First-principles data

formula, symmetry, case, method, remark, result
RbFeBr₄, P2₁/m, -, r2SCAN+U+rVV10, -, E_f -1.1 eV/atom
Ba₂MgPt₃Ga₄, P4̄m2, -, DFT (r2SCAN), -, imaginary part of the interband dielectric function at 0.5 eV 77; imaginary part of the interband dielectric function at 0.75 eV 44; imaginary part of the interband dielectric function at 1 eV 28; imaginary part of the interband dielectric function at 1.25 eV 19; imaginary part of the interband dielectric function at 1.5 eV 21; imaginary part of the interband dielectric function at 2 eV 15
HfVSi₂O₇, C2, -, DFT (r2SCAN), -, mean atomic volume 12 Å³ per atom
Li₂ZnIn₂Se₄S, Cm, -, DFT-PBEsol, -, E_f -0.8 eV/atom
"I41md TaP(001) on Fm-3m Al(100), fit 4", -, -, r2SCAN+rVV10, -, minimum interfacial distance 2.63 angstrom
a-Si₃₆.₃₆O₄₅.₄₅N₁₈.₁₈, -, point defect F_N, hybrid DFT (HSE06), this method failed its lab check in oxides; a learned potential made the glass; HSE06 spreads holes too much in silica; the carrier often lies away from the defect, standard deviation of the (+2/+1) trap level above EV among sites 0.73 eV; standard deviation of the (+1/0) trap level above EV among sites 0.56 eV; standard deviation of the (0/-1) trap level above EV among sites 0.95 eV
ZrNiSi, I4/mmm, -, DFT-PBEsol, -, C33 328.9 GPa; C44 102.6 GPa; intraband plasma frequency ωp (isotropic average) 3.890 eV; Drude plasma frequency for light polarized in the basal plane 3.164 eV; c-axis unscreened plasma energy 5.038 eV; orientationally averaged ρλ figure of merit 11.83 10⁻¹⁶ Ω m²
SrLaAgTe3, Cmcm, -, hybrid DFT (HSE06), -, electronic part of the relative permittivity (εel) 7.47; refractive index (RI) 2.73; n_max − n_min 0.085; normal-incidence reflectance below the band gap 0.216; αel 32.0 Å³ per formula unit
SrCaFe2As2F2, P4mm, at 300 K, DFT (r2SCAN), -, phonon frequency below which 50% of the heat is carried 65 1/cm; phonon frequency below which 90% of the heat is carried 201 1/cm
Ca₅OSe₄, I4̄m2, on the lattice of Cd5OSe4, hybrid DFT (HSE06), without LO-TO splitting, maximum zone-center phonon frequency (no LO-TO splitting) 527 1/cm
Ti₅CrSb₂, I4/mcm, -, DFT (r2SCAN), -, largest sphere-integrated spin magnetic moment 2.09 μ_B
TaGa, Cmmm, -, DFT (r2SCAN), -, mean atomic volume 16 Å³ per atom
BiCuSe₂, Pnma, at 300 K, r2SCAN+rVV10, -, κL along a in a single 100 nm grain 0.96 W m⁻¹ K⁻¹; κL ∥ b (within one 100 nm grain) 1.5 W m⁻¹ K⁻¹; lattice thermal conductivity κL of an individual 100 nm crystallite along the c axis 0.55 W m⁻¹ K⁻¹
Cs₂Hg₆S₇, P4₂nm, -, rev-vdW-DF2, -, E_f -0.5 eV/atom
CaLaCoO4, I4mm, -, r2SCAN+U, -, density of states effective mass for electrons 2.0 m0; effective density of states for electrons at T = 300 K 6.9e+19 cm^-3; energy of the next conduction band above the lowest one 0.66 eV; effective mass of holes 5.1 m0; density of states effective mass of holes 11 m0; 300 K effective density of valence-band states NV 9.2e+20 cm^-3
WAlGe, P3₂12, -, DFT-PBEsol, -, mean atomic volume 15 Å³ per atom